GGA-PBEsol gives Rb2LiCdF6 (space group Fm-3m) (+0.5% biaxial strain in the (001) plane) a density of states within about 0.2 eV of the Fermi level of 0.743 states/eV per atom, an energy relative to the unstrained cell of 0.033 meV/atom and a mean in-plane stress, positive in tension of 0.319 GPa.

LDA (VWN) gives Lu$_{2}$InS (space group R$\bar{3}$m) a density of states within about 0.2 eV of the Fermi level of 0.421 states/eV per atom and a mean Fermi velocity of 5.305 10⁵ m/s.

DFT-LDA predicts that ZrAl$_{2}$Ge (space group I4/mmm) has a density of states within about 0.2 eV of the Fermi level of 0.407 states/eV per atom and a mean Fermi velocity of 5.108 10⁵ m/s.

SCAN gives TaGeBi (space group P4/nmm) a density of states within about 0.2 eV of the Fermi level of 0.324 states/eV per atom.

LAK gives CdRuNiPb (space group F$\bar{4}$3m) a density of states within about 0.2 eV of the Fermi level of 0.694 states/eV per atom and a mean Fermi velocity of 3.649 10⁵ m/s.

GGA-PBEsol gives Ti2Se (space group P63/mmc) a density of states within about 0.2 eV of the Fermi level of 0.601 states/eV per atom, a shear modulus (Hill average) of 71.84 GPa, a Young's modulus (Hill average) of 180.2 GPa, an elastic constant C11 of 182.5 GPa, an elastic constant C12 of 72.00 GPa and an elastic constant C13 of 87.26 GPa.

GGA-PBEsol predicts that Co$_{2}$RhAl$_{4}$ (space group R$\bar{3}$m) has a density of states within about 0.2 eV of the Fermi level of 0.609 states/eV per atom, a shear modulus (Hill average) of 90.64 GPa, a Young's modulus (Hill average) of 228.8 GPa, an elastic constant C11 of 299.3 GPa, an elastic constant C12 of 104.7 GPa and an elastic constant C13 of 89.33 GPa.

r²SCAN gives Ba$_{2}$GaBi$_{2}$ (space group Cmc2$_{1}$) a density of states within about 0.2 eV of the Fermi level of 0.340 states/eV per atom.

GGA-PBEsol gives W2Mo2Al3Pt (space group Cmm2) a density of states within about 0.2 eV of the Fermi level of 0.640 states/eV per atom.

PBEsol+D3(BJ) gives SrAl$_{3}$Si (space group I4mm) (remark: doubtful) a density of states within about 0.2 eV of the Fermi level of 0.392 states/eV per atom.

r²SCAN gives KBiNb$_{2}$O$_{6}$ (space group I$\bar{4}$2m) a density of states within about 0.2 eV of the Fermi level of 0.341 states/eV per atom.

MS-PBEl predicts that HgSn$_{3}$Te$_{3}$Se (space group Amm2) has a density of states within about 0.2 eV of the Fermi level of 0.073 states/eV per atom.

GGA-PBEsol predicts that La$_{2}$CuAl (space group Pmm2) has a density of states within about 0.2 eV of the Fermi level of 0.716 states/eV per atom, a mean Fermi velocity of 3.054 10⁵ m/s, a shear modulus (Hill average) of 26.91 GPa, a Young's modulus (Hill average) of 68.81 GPa, a Drude plasma energy (mean over directions) of 3.296 eV and a resistivity times mean free path, ρλ (mean over directions) of 19.45 10⁻¹⁶ Ω m².

r²SCAN+rVV10 gives InB$_{4}$P$_{3}$Sb$_{2}$ (space group R3m) a density of states within about 0.2 eV of the Fermi level of 0.061 states/eV per atom.

TM gives NbGe (space group P6$_{3}$/mmc) (on the lattice of HfGe) a density of states within about 0.2 eV of the Fermi level of 0.991 states/eV per atom and a mean Fermi velocity of 4.145 10⁵ m/s.

r²SCAN predicts that RhIn$_{2}$ (space group P4/mmm) (on the lattice of CoIn2) has a density of states within about 0.2 eV of the Fermi level of 0.407 states/eV per atom and a mean Fermi velocity of 8.522 10⁵ m/s.